According to r²SCAN+rVV10, Ti4Te5 (C2/c) has an enthalpy of formation of -0.85 eV per atom.
According to revPBE+D3, CaMgSi (#62) has an enthalpy of formation of -0.51 eV per atom.
At the r²SCAN+rVV10 level, C<sub>32</sub>H<sub>30</sub>Mn<sub>2</sub>N<sub>2</sub>O<sub>10</sub> (#2) shows an enthalpy of formation of -0.36 eV per atom.
According to r²SCAN+rVV10, Rb<sub>2</sub>Ba<sub>3</sub>GaTa<sub>3</sub>O<sub>13</sub> (#63) has an enthalpy of formation of -3.06 eV per atom.
At the r²SCAN+rVV10 level, C<sub>14</sub>H<sub>21</sub>NO<sub>3</sub> (#4) shows an enthalpy of formation of -0.28 eV per atom.
At the vdW-DF2 level, La<sub>3</sub>YCo<sub>2</sub>In<sub>2</sub> (#8) (remark: doubtful: it includes the strain energy of another functional's geometry) shows an enthalpy of formation of -0.27 eV per atom.
At the r2SCAN level, PbGaNbO5 (C2/c) shows an enthalpy of formation of -2.27 eV per atom.
According to HSE06, Ca2Ta2O7 (Fd-3m) has an enthalpy of formation of -3.17 eV per atom.
According to WC, KAuSe (#63) (remark: doubtful: it includes the strain energy of another functional's geometry) has an enthalpy of formation of -0.67 eV per atom.
At the r2SCAN level, HfPdIn (P-62m) shows an enthalpy of formation of -0.60 eV per atom.
According to r²SCAN+rVV10, C<sub>28</sub>H<sub>24</sub>N<sub>2</sub>O<sub>4</sub>S<sub>2</sub> (#2) has an enthalpy of formation of -0.09 eV per atom.
At the r2SCAN level, Au<sub>8</sub>AgZn<sub>6</sub> (#148) shows an enthalpy of formation of -0.15 eV per atom.
At the r2SCAN level, AuIn<sub>5</sub> (#12) shows an enthalpy of formation of -0.09 eV per atom.
According to r2SCAN, CoNiSi (#62) has an enthalpy of formation of -0.42 eV per atom.
At the BEEF-vdW level, SrAuAs (P-6m2) shows an enthalpy of formation of -0.91 eV per atom.
At the HSE06 level, Sc2ZrPd (P4/mmm) shows an enthalpy of formation of -0.50 eV per atom.
According to OFR2, Ni<sub>5</sub>SnP (#123) has an enthalpy of formation of -0.36 eV per atom.
At the r²SCAN+D3(BJ)-ATM level, ZrHf<sub>2</sub>B<sub>6</sub> (#191) shows an enthalpy of formation of -1.09 eV per atom.
At the r²SCAN+rVV10 level, La<sub>5</sub>In<sub>2</sub>Se<sub>2</sub> (#64) shows an enthalpy of formation of -1.24 eV per atom.
At the r2SCAN level, Mn5Pd4Au (P4/mmm) shows an enthalpy of formation of -0.49 eV per atom.
At the SOGGA level, AgCuC2 (C2/m) shows an enthalpy of formation of 1.84 eV per atom.
According to r²SCAN+rVV10, Ti(CO<sub>3</sub>)<sub>2</sub> (#205) has an enthalpy of formation of -2.01 eV per atom.
At the r2SCAN level, Na3NiCr3S8 (R-3m) shows an enthalpy of formation of -1.06 eV per atom.
At the optB88-vdW level, ZrSeS (P3m1) shows an enthalpy of formation of -1.54 eV per atom.
At the r2SCAN level, Y<sub>4</sub>Ag<sub>3</sub> (#139) shows an enthalpy of formation of -0.21 eV per atom.
According to PBEsol, NaAg<sub>3</sub>ZrTe<sub>4</sub> (#215) has an enthalpy of formation of -0.47 eV per atom.
According to PET-MAD-S 1.6 (machine-learned potential), a 2D sheet of ZrSeHI (remark: doubtful: it includes the strain energy of another functional's geometry) has an enthalpy of formation of -1.15 eV per atom.
According to r2SCAN, La<sub>6</sub>PtSn<sub>2</sub> (#189) has an enthalpy of formation of -0.78 eV per atom.
According to HSE06, Mo6B2Ge (P312) has an enthalpy of formation of 0.24 eV per atom.
At the SevenNet-0 (machine-learned potential) level, ZrPd<sub>5</sub>Zn<sub>4</sub> (#123) (remark: doubtful: it relaxed to a cell whose proportions differ from the given one's by over 8%) shows an enthalpy of formation of -0.56 eV per atom.
According to r2SCAN, NaAgTa2O6 (R3) has an enthalpy of formation of -2.56 eV per atom.
According to r²SCAN+rVV10, HgReO<sub>4</sub>Cl (#12) has an enthalpy of formation of -1.33 eV per atom.